Simulation summary

Sr3In intermetallic [P63/m, hexagonal] was studied in GGA-PBEsol, where its unit cell volume equals 327.7 Å³ and its number of atoms in the cell equals 8.
aluminum nitride (AlN) [F-43m, cubic] was studied in GGA-PBEsol, where its unit cell volume (8 atoms) equals 83.99 Å³.
Within HSE12s, GdYIn2Al4 intermetallic [P4/mmm, tetragonal] is found to have a unit cell volume of 169.1 Å³, a number of atoms in the cell of 8 and a volume per atom of 21.14 Å³.
Fe13Mn3 intermetallic [P4/mmm, tetragonal] was studied in GGA-PBEsol, where its unit cell volume equals 172.0 Å³, its number of atoms in the cell equals 16 and its volume per atom equals 10.75 Å³.
Within rVV10, C15H10O2 [P-1] is found to have a unit cell volume of 500.7 Å³ and a number of formula units Z of 2.
Within r²SCAN+D3(BJ), gold bismuth fluoride (AuBiF4) [Cmmm, orthorhombic] is found to have a unit cell volume (12 atoms) of 223.8 Å³ and a volume per atom of 18.65 Å³.
zinc-blende BP was studied in HSEsol, where its unit cell volume (8 atoms) equals 91.52 Å³.
Within r2SCAN meta-GGA, GeTa2Te4 [P21/c, monoclinic] is found to have a unit cell volume (14 atoms) of 390.5 Å³ and a volume per atom of 27.89 Å³.
Within GGA-PBEsol, beta-NNb2 [P-31m, trigonal] is found to have a unit cell volume (9 atoms) of 118.8 Å³.
scandium silicide (ScSi2) [P6/mmm, hexagonal] was studied in PET-OMat-S (machine-learned potential), where its unit cell volume (3 atoms) equals 51.20 Å³.
Li7Sn2 intermetallic [Cmmm, orthorhombic] was studied in GGA-PBE, where its unit cell volume equals 639.0 Å³ and its number of atoms in the cell equals 36.
ruthenium nickel silicide (RuNiSi) [P-62m, hexagonal] was studied in PET-OMat-S (machine-learned potential), where its unit cell volume equals 112.6 Å³ and its number of formula units Z equals 3.
Within SevenNet-l3i5 (machine-learned potential), K4RuIrO6 [C2] is found to have a unit cell volume of 352.2 Å³ and a number of formula units Z of 2.
Rb2CsNbO4 [I-4] was studied in GGA-PBEsol, where its unit cell volume (Z = 2) equals 396.1 Å³.
Within GGA-PBE, NaLiBaSrH6 [I-4m2] is found to have a unit cell volume of 265.6 Å³, a number of formula units Z of 2 and a volume per atom of 13.28 Å³.
cinnabar-type HgTe was studied in GGA-PBE (remark: doubtful), where its unit cell volume equals 202.4 Å³, its number of atoms in the cell equals 6 and its volume per atom equals 33.74 Å³.